Simulation summary

| Crystal | Space group | System | Method | Remark | Result |
|---|---|---|---|---|---|
| ZrTi6Ge4 (zirconium titanium germanide) | R-3m | - | r²SCAN | - | magnitude of C_Q(Ti) 19.4 MHz; highest ν_NQR(Ti) 4.07 MHz |
| Y3GaO6 (yttrium gallium oxide) | Cmc21 | at 12 GPa | GGA-PBEsol | - | lowest q = 0 optical phonon frequency ν_opt (minus sign if imaginary) 93.98 cm⁻¹; average high-frequency dielectric constant 4.236; zero-frequency electronic refractive index (directional average) 2.058 |
| TiTa3N6 | Cm | - | r²SCAN | - | volume 12.2 Å3/atom |
| C8H20BNaO4 | P21212 | - | r²SCAN+rVV10 | - | density of states effective mass for electrons 2.1 mₑ; effective conduction band density of states (300 K) 7.4e+19 cm^-3; energy separation between the two lowest conduction bands 0.14 eV; hole mass 24 mₑ; valence band DOS mass 16 mₑ; effective density of states in the valence band at room temperature 1.6e+21 cm^-3 |
| Sr2YUS6 (strontium yttrium uranium sulfide) | P21/c | - | r²SCAN+rVV10 | - | convex hull distance ΔE_hull 0.0 meV per atom; cohesive energy 5.45 eV per atom; crystallographic density D_x 4.51 g/cm³; DFT+SOC formation energy -2.188 eV per atom |
| DyPt3B | P4mm | holes | r²SCAN + spin-orbit coupling | The undoped crystal's own electrons and holes change the coefficient by 10 μV/K or more up to 10²¹ per cm³ at 300 K, up to 10²¹ at 600 K and up to 10²¹ at 900 K, and the second set's often at heavier doping and lower temperature too. Those values, of which some even have their sign reversed, hang on the overlap, and on giving electrons and holes the same relaxation time. r2SCAN can close a real gap. In the DFT code and without spin-orbit coupling, HSE06 gives these bands no gap | Seebeck coefficient S at T = 900 K and doping concentration 1e+18 cm⁻³ 0 uV/K; Seebeck coefficient S at T = 900 K and doping concentration 1e+19 cm⁻³ 0 uV/K; Seebeck coefficient S at T = 900 K and doping concentration 1e+20 cm⁻³ 1 uV/K; Seebeck coefficient S at T = 900 K and doping concentration 1e+21 cm⁻³ 6 uV/K |
| ScGaN2 (scandium gallium nitride) | P4/nmm | - | r²SCAN | - | crystallographic density D_x 5.614 g/cm³; average nearest-neighbor distance ⟨d_NN⟩ 2.064 Å; cell length a 3.142 Å; cell length c 8.549 Å; Ga-site bond length averaged over the 6 nearest neighbours 2.167 Å |
| YO (yttrium monoxide) | Pmmn | - | r²SCAN | - | density of states effective mass for electrons 5.5 mₑ; effective conduction band density of states (300 K) 3.3e+20 cm^-3; energy separation to the next conduction band of the same spin 0.39 eV; hole mass 1.7 mₑ; valence band DOS mass 3.2 mₑ; effective density of states in the valence band at room temperature 1.5e+20 cm^-3 |
| CaCu2F8 (calcium copper fluoride) | I422 | - | r²SCAN | - | K 38.8 GPa |
| C12H28BrN | I-4 | - | r²SCAN+rVV10 shifted to the HSE06 gap | - | n(0) 1.60; electronic part of the relative permittivity (ε_el) 2.56; optical constant n at 589 nm 1.62; optical birefringence (λ → ∞) 0.005; 589 nm birefringence 0.005; Abbe no. 54 |
| I4/mmm TiAl3(001) on Fd-3m Si(100) | - | - | r²SCAN+rVV10 with HSE06 band edges | this method failed a lab check: a barrier's change between two metals on one substrate | Schottky barrier Φ_n 0.31 eV; Schottky barrier Φ_p 0.81 eV |
| MgBeSe2 (magnesium beryllium selenide) | I-42d | antisite Be on the Mg sublattice | r²SCAN with HSE06 band edges | - | trap level E_t − E_v (1+/0) 0.05 eV; trap depth E_c − E_t (1+/0) 3.60 eV |